Simulation summary

DFT (PBEsol) run on Au3 In2 Sb2 in P-1 finished: unit cell volume (Z = 1) = 164.1 Å³
DFT (PBEsol) run on Cr2Nb2C3 in C2/m finished: unit cell volume = 150.0 Å³, number of formula units Z = 2, volume per atom = 10.71 Å³
r2SCAN meta-GGA run on CaMn4Sn2 in P42/mnm finished: unit cell volume (Z = 2) = 290.1 Å³
r2SCAN meta-GGA run on skutterudite CeRu4P12 finished: unit cell volume = 524.6 Å³, number of atoms in the cell = 34
r2SCAN meta-GGA run on Mo1 Nb2 V1 in P4/mmm finished: unit cell volume = 64.76 Å³, number of formula units Z = 1, volume per atom = 16.19 Å³
rev-vdW-DF2 run on orthorhombic perovskite RbNbO3 finished: unit cell volume = 140.0 Å³, number of atoms in the cell = 10
vdW-DF3-opt2 run on Ga1 Ge1 S1 in R-3m finished: unit cell volume (hexagonal axes) = 405.5 Å³, number of formula units Z = 6, volume per atom = 22.53 Å³
r2SCAN meta-GGA run on Ag2 Pt1 in P-3m1 finished: unit cell volume (Z = 1) = 48.96 Å³
SevenNet-0 (machine-learned potential) run on Hg1 Ir1 Te4 in P2/m finished: unit cell volume (6 atoms) = 177.8 Å³
DFT (PBEsol) run on C1 Ge1 Si1 Sn1 in P3m1 finished: unit cell volume = 73.60 Å³, number of formula units Z = 1
HSE06 hybrid DFT run on WMoRu in P4/nmm finished: unit cell volume (Z = 2) = 91.06 Å³
r2SCAN meta-GGA run on Ba2 Bi1 Br1 Ca2 Te2 in I4/mmm finished: unit cell volume = 623.6 Å³, number of atoms in the cell = 16
r2SCAN meta-GGA run on Ag2 Au1 In1 in P-3m1 finished: unit cell volume (4 atoms) = 75.62 Å³
r2SCAN meta-GGA run on Cs2 O7 U2 in C2/m finished: unit cell volume (22 atoms) = 437.6 Å³, volume per atom = 19.89 Å³
DFT (PBEsol) run on CrFe2Rh in I4/mmm (remark: doubtful) finished: unit cell volume = 94.45 Å³, number of atoms in the cell = 8
r2SCAN0 run on scheelite HfGeO4 finished: unit cell volume (24 atoms) = 243.6 Å³
r2SCAN meta-GGA run on In4AlAs4Bi in Cm finished: unit cell volume = 585.0 Å³, number of formula units Z = 2
DFT (PBE) run on Mo2 Ru1 W1 in Fm-3m finished: unit cell volume = 247.7 Å³, number of atoms in the cell = 16
r2SCAN meta-GGA run on H2 Sr1 in P4/nmm finished: unit cell volume (6 atoms) = 91.08 Å³
r2SCAN+D3(BJ) run on Ba1 Cu1 F1 Te1 in P4/nmm finished: unit cell volume = 180.3 Å³, number of formula units Z = 2
DFT (PBEsol) run on As1 Br3 In1 Y1 in Pmmm finished: unit cell volume = 180.9 Å³, number of atoms in the cell = 6, volume per atom = 30.15 Å³
CHGNet 0.3.0 (machine-learned potential) run on Mo2 S2 Sb1 in P21/m finished: unit cell volume = 192.5 Å³, number of atoms in the cell = 10
PET-OMat-S (machine-learned potential) run on Co3 Mn5 Nb3 Zn1 in P3m1 finished: unit cell volume = 153.5 Å³, number of formula units Z = 1, volume per atom = 12.79 Å³
MS-PBEl run on Sc1 Se1 in F-43m finished: unit cell volume = 224.8 Å³, number of formula units Z = 4